DFT results

crystal  symmetry  theory  result
SrZn2GaSi  Imm2  r²SCAN  avg. Bader vol. (Sr) 18.4 Å³; avg. Bader vol. (Zn) 18.0 Å³; avg. Bader vol. (Ga) 19.4 Å³; avg. Bader vol. (Si) 23.7 Å³
tetragonal Fe10GaAl5  #97  r²SCAN  avg. Bader vol. (Fe) 14.7 Å³; avg. Bader vol. (Ga) 16.7 Å³; avg. Bader vol. (Al) 7.6 Å³
monoclinic Ca2PbCdCl8  #10  r2SCAN+rVV10  avg. Bader vol. (Ca) 13.3 Å³; avg. Bader vol. (Pb) 24.1 Å³; avg. Bader vol. (Cd) 15.9 Å³; avg. Bader vol. (Cl) 32.7 Å³
tetragonal FeAl2S4  #82  r²SCAN  avg. Bader vol. (Fe) 13.5 Å³; avg. Bader vol. (Al) 5.2 Å³; avg. Bader vol. (S) 31.0 Å³
tetragonal NaBeAsO4  #82  r²SCAN  avg. Bader vol. (Na) 8.6 Å³; avg. Bader vol. (Be) 1.4 Å³; avg. Bader vol. (As) 7.6 Å³; avg. Bader vol. (O) 16.6 Å³
tetragonal WNiRh2  #139  r²SCAN  avg. Bader vol. (W) 13.3 Å³; avg. Bader vol. (Ni) 10.8 Å³; avg. Bader vol. (Rh) 14.7 Å³
rhombohedral NiRuF6  #148  r2SCAN+U  avg. Bader vol. (Ni) 8.6 Å³; avg. Bader vol. (Ru) 10.4 Å³; avg. Bader vol. (F) 12.9 Å³
tetragonal Sc2RhPt3Si4  #115  r²SCAN  avg. Bader vol. (Sc) 11.3 Å³; avg. Bader vol. (Rh) 18.1 Å³; avg. Bader vol. (Pt) 24.9 Å³; avg. Bader vol. (Si) 11.1 Å³
monoclinic NH4Au(SCN)2  #15  r2SCAN+rVV10  avg. Bader vol. (Au) 26.6 Å³; avg. Bader vol. (C) 10.3 Å³; avg. Bader vol. (N) 18.3 Å³; avg. Bader vol. (H) 2.8 Å³; avg. Bader vol. (S) 25.6 Å³
tetragonal MnGa2Se4  #121  r²SCAN  avg. Bader vol. (Mn) 15.4 Å³; avg. Bader vol. (Ga) 14.6 Å³; avg. Bader vol. (Se) 32.5 Å³
monoclinic Mo2Ni3Pt4  #12  r²SCAN  avg. Bader vol. (Mo) 12.4 Å³; avg. Bader vol. (Ni) 10.6 Å³; avg. Bader vol. (Pt) 16.6 Å³
YRh2Sb2  P4/nmm  r²SCAN  avg. Bader vol. (Y) 17.0 Å³; avg. Bader vol. (Rh) 21.3 Å³; avg. Bader vol. (Sb) 22.4 Å³